Q: What does r2SCAN+rVV10 give for Bi<sub>4</sub>Sb<sub>3</sub>Te [Pm]?
A: The conventional cell volume is 261.8 Å³ and the number of formula units Z is 1.

Q: What does r2SCAN give for Ca<sub>5</sub>NbN<sub>5</sub> [Pbcm]?
A: The conventional cell volume is 714.6 Å³ and the number of atoms in the cell is 44.

Q: What does CHGNet 0.3.0 (machine-learned potential) give for ScMnAsO [P4/nmm]?
A: The conventional cell volume is 125.8 Å³ and the number of formula units Z is 2.

Task: estimate the PBE result for Fe3Co2Ni [P-3m1].
Answer: conventional cell volume (Z = 1) 69.04 Å³

Q: What does PBE+D3(BJ) give for BaSi<sub>2</sub> [P6/mmm]?
A: The conventional cell volume is 72.32 Å³ and the number of atoms in the cell is 3.

Task: estimate the HSE06 result for Pb<sub>2</sub>MgO<sub>5</sub> [Cmcm].
Answer: conventional cell volume (Z = 4) 459.2 Å³ and volume per atom 14.35 Å³

Task: estimate the r2SCAN result for AgY2ScC [P4/mmm].
Answer: conventional cell volume (Z = 1) 108.4 Å³

Task: estimate the r2SCAN result for MnCrO<sub>4</sub> [Cmmm].
Answer: conventional cell volume (12 atoms) 111.8 Å³

Q: What does r2SCAN give for CaAu<sub>2</sub>Zn<sub>9</sub> [I4<sub>1</sub>/amd]?
A: The conventional cell volume is 783.8 Å³, the number of formula units Z is 4 and the volume per atom is 16.33 Å³.

Q: What does r2SCAN+rVV10 give for PbO<sub>2</sub> [Pnma]?
A: The conventional cell volume is 157.6 Å³ and the number of formula units Z is 4.

Task: estimate the PBE result for GdPdAl [P-62m].
Answer: conventional cell volume 184.1 Å³ and number of atoms in the cell 9

Q: What does r2SCAN+SOC give for Rh2AgZn3 [P4/mmm]?
A: The conventional cell volume (6 atoms) is 83.99 Å³.

Task: estimate the HSE06 result for Cs<sub>3</sub>FI<sub>2</sub> [P-3m1].
Answer: conventional cell volume (Z = 1) 280.1 Å³

Q: What does GFN1-xTB (tight binding) give for Sn5Ge6C [P3m1]?
A: The conventional cell volume is 311.1 Å³, the number of atoms in the cell is 12 and the volume per atom is 25.93 Å³.

Q: What does r2SCAN give for C14 HfAl<sub>2</sub>?
A: The conventional cell volume (12 atoms) is 205.0 Å³.

Task: estimate the PBEsol result for WPd<sub>6</sub>Ga [P4/mmm].
Answer: conventional cell volume (8 atoms) 116.1 Å³ and volume per atom 14.51 Å³

Task: estimate the r2SCANh result for Hg<sub>2</sub>SnSiP<sub>4</sub> [I-4].
Answer: conventional cell volume (16 atoms) 368.8 Å³ and volume per atom 23.05 Å³

Task: estimate the HSE06 result for CdZnTe<sub>2</sub> [I-42d].
Answer: conventional cell volume 511.7 Å³ and number of atoms in the cell 16

Task: estimate the r2SCAN result for Sm2Pt3Ge5 [Ibam].
Answer: conventional cell volume (40 atoms) 755.6 Å³

Task: estimate the PET-OMat-S (machine-learned potential) result for Ir₄MoTi [F4̄3m].
Answer: conventional cell volume 380.4 Å³, number of atoms in the cell 24 and volume per atom 15.85 Å³

Task: estimate the PBEsol result for AgAlSTe [I2<sub>1</sub>2<sub>1</sub>2<sub>1</sub>].
Answer: conventional cell volume (Z = 4) 398.6 Å³

Q: What does PBEsol+U+D4 give for Mg<sub>2</sub>SrUO<sub>6</sub> [R-3]?
A: The conventional cell volume (hexagonal axes) is 411.3 Å³ and the number of formula units Z is 3.

Q: What does r2SCAN+rVV10 give for AgZnBSe3 [P21]?
A: The conventional cell volume (Z = 12) is 1452 Å³.

Q: What does r2SCAN give for Ag2AuSn [Cmcm]?
A: The conventional cell volume (16 atoms) is 312.2 Å³ and the volume per atom is 19.51 Å³.

Task: estimate the optB86b-vdW result for In<sub>2</sub>Te<sub>2</sub>BrCl [Pm].
Answer: conventional cell volume (12 atoms) 409.4 Å³ and volume per atom 34.12 Å³

Q: What does PBEsol give for YPt<sub>2</sub>Zn<sub>3</sub> [Imm2]?
A: The conventional cell volume is 196.8 Å³ and the number of formula units Z is 2.

Task: estimate the r2SCAN+rVV10 result for Tl<sub>2</sub>PbIn<sub>2</sub>I<sub>6</sub> [C2/m].
Answer: conventional cell volume 936.3 Å³ and number of formula units Z 2

Q: What does r2SCAN give for RbTl<sub>2</sub>ClBr<sub>2</sub> [Cm]?
A: The conventional cell volume (24 atoms) is 889.4 Å³.

Q: What does PBEsol give for TaNb<sub>2</sub>Pd<sub>3</sub> [P4/mmm]?
A: The conventional cell volume is 94.60 Å³, the number of atoms in the cell is 6 and the volume per atom is 15.77 Å³.

Task: estimate the PBEsol result for K<sub>4</sub>AgCl<sub>5</sub> [I4].
Answer: conventional cell volume 564.6 Å³ and number of formula units Z 2

Task: estimate the LDA result for Ga<sub>2</sub>CS [P3m1].
Answer: conventional cell volume 61.69 Å³ and number of formula units Z 1

Q: What does SevenNet-0 (machine-learned potential) give for Ga<sub>4</sub>AlPN<sub>4</sub> [Imm2]?
A: The conventional cell volume (20 atoms) is 265.5 Å³.